DFT results

Q: What does r2SCAN give for Ba7CuAu4 (space group Cm)?
A: The average net Bader charge per Ba atom is 1.09 e, the average net Bader charge per Cu atom is -1.37 e and the average net Bader charge per Au atom is -1.57 e.

Task: estimate the HSE06 result for L12 Pt<sub>3</sub>In (+3.6% uniaxial strain along [001]).
Answer: average DOS within approximately ±0.2 eV of the Fermi level 0.608 states/eV per atom, mean Fermi velocity ⟨v<sub>F</sub>⟩ 4.760 10⁵ m/s and uniaxial stress (+ tensile, − compressive) 5.578 GPa

Task: estimate the r2SCAN result for Ba<sub>2</sub>MgAg<sub>3</sub>Ga<sub>4</sub> (space group P-4m2).
Answer: Ba 5p PDOS per atom integrated over occupied states 6.0, normalized first moment of the occupied Ba 5p projected density of states about E<sub>F</sub> -13.51 eV, Ag 4d PDOS per atom integrated over occupied states 9.8, normalized first moment of the occupied Ag 4d projected density of states about E<sub>F</sub> -5.02 eV, Ga 4s PDOS per atom integrated over occupied states 1.5 and normalized first moment of the occupied Ga 4s projected density of states about E<sub>F</sub> -5.91 eV

Q: What does r2SCAN give for WRh (space group Pmma)?
A: The compression modulus is 313 GPa.

Q: What does r2SCAN give for AgH<sub>2</sub>F<sub>3</sub> (space group C2/c)?
A: The CB effective mass m<sub>e</sub>* at 4° from the a* direction is 0.51 m_e, the electron m* (∥ b) is 0.53 m_e and the conduction-band effective mass at 4° from the c axis is 0.65 m_e.

Q: What does r²SCAN+rVV10 give for TlCaTaS<sub>4</sub> (space group P2<sub>1</sub>/m)?
A: The Bader volume averaged over Tl sites is 31.2 Å³, the Bader volume averaged over Ca sites is 14.0 Å³, the Bader volume averaged over Ta sites is 13.9 Å³ and the Bader volume averaged over S sites is 32.2 Å³.

Q: What does r²SCAN+rVV10 give for Tl<sub>2</sub>In<sub>3</sub>At<sub>5</sub> (space group C2/m)?
A: The electric field gradient V<sub>zz</sub> at Tl is -0.43 ×10²¹ V/m² and the electric field gradient asymmetry η at the thallium nucleus is 0.54.

Task: estimate the r²SCAN + SOC result for electrons in brannerite-type MgV2O6 (space group C2/m).
Answer: Seebeck coefficient S at T = 300 K and doping concentration 1e+18 cm⁻³ -778 uV/K, Seebeck coefficient S at T = 300 K and doping concentration 1e+19 cm⁻³ -579 uV/K, Seebeck coefficient S at T = 300 K and doping concentration 1e+20 cm⁻³ -382 uV/K and Seebeck coefficient S at T = 300 K and doping concentration 1e+21 cm⁻³ -189 uV/K

Q: What does r²SCAN+rVV10 give for Cs<sub>6</sub>HoS<sub>4</sub> (space group P6<sub>3</sub>mc)?
A: The V/N is 40.6 Å³/atom.

Task: estimate the r2SCAN result for ZrRhPdZn (space group F-43m).
Answer: zirconium 4d density of states at the Fermi energy per eV per zirconium atom 0.79, rhodium 4d density of states at the Fermi energy per eV per rhodium atom 0.54, palladium 4d density of states at the Fermi energy per eV per palladium atom 0.35 and zinc 3d density of states at the Fermi energy per eV per zinc atom 0.009

Q: What does r2SCAN give for AuSiP (space group R3m)?
A: The phonon free energy F<sub>ph</sub>(50 K) is 47 meV per atom, the phonon free energy F<sub>ph</sub>(100 K) is 42 meV per atom, the phonon free energy F<sub>ph</sub>(200 K) is 23 meV per atom, the phonon free energy F<sub>ph</sub>(298 K) is -4 meV per atom, the phonon free energy F<sub>ph</sub>(600 K) is -128 meV per atom and the phonon free energy F<sub>ph</sub>(1000 K) is -349 meV per atom.

Task: estimate the r2SCAN result for Nb2O3 (space group C2/c).
Answer: unscreened free-electron (Drude) plasma energy 1.94 eV, minimum principal-axis bare plasma energy ħω_p,min 1.35 eV, first (lowest) plasmon energy 14.16 eV, solar absorptance of an opaque sample 66 %, light transmittance τ<sub>v</sub> of a 10 nm layer 40 % and hyperbolic bandwidth 0.00 eV

Task: estimate the PBEsol result for ordered Sc<sub>0.5</sub>Al<sub>0.5</sub>N (space group Pmc2<sub>1</sub>).
Answer: heat of formation -1.60 eV/atom

Task: estimate the r2SCAN result for YSc5Se6 (space group C2/m).
Answer: absorptive part of the interband relative permittivity at 0.5 eV 17, absorptive part of the interband relative permittivity at 0.75 eV 5.2, absorptive part of the interband relative permittivity at 1 eV 3.3, absorptive part of the interband relative permittivity at 1.25 eV 2.6, absorptive part of the interband relative permittivity at 1.5 eV 2.6 and absorptive part of the interband relative permittivity at 2 eV 2.1

Q: What does r2SCAN give for Ho<sub>2</sub>ZnS<sub>4</sub> (space group Pnma)?
A: The elastic modulus c<sub>44</sub> is 32.6 GPa, the elastic modulus c<sub>55</sub> is 32.1 GPa and the elastic modulus c<sub>66</sub> is 29.8 GPa.

Q: What does r²SCAN shifted to the HSE06 gap give for Li<sub>4</sub>RuTcO<sub>6</sub> (space group C2)?
A: The calculated blueshift of the absorption onset from the bandgap is 0.02 eV, the direct absorption onset at α = 10 μm⁻¹ is 2.64 eV, the α<sub>dir</sub>(589 nm) is 0.00 per μm and the ideal solar cell efficiency for a 0.5 μm thick absorber with direct absorption only is 16.3 %.